PBEsol run on CrFePtNi (space group Pmm2) finished: total magnetic moment = 0.00 μB/formula unit
PBEsol run on trigonal U2AsN2 (space group P-3m1) finished: total magnetic moment = 2.74 μB/formula unit
r2SCAN run on tetragonal Na2AgSbS4 (space group P-42m) finished: total magnetic moment = 0.00 μB/formula unit
r²SCAN+U run on Bi6PuO12 (space group P-1) finished: total magnetic moment = 2.00 μB/formula unit